DFT results

According to DFT-r2SCAN, Cu₄In₃Sn in No. 25 has an energy above the hull (EAH) of 77 meV per atom, an atomisation energy per atom of 3.22 eV/atom, a N(E_F) of 0.30 per eV per atom, a γ_band of 5.68 mJ/(mol K²), a ρ_calc of 8.43 g/cm3 and an energy of formation including the spin-orbit interaction of 0.031 eV/atom.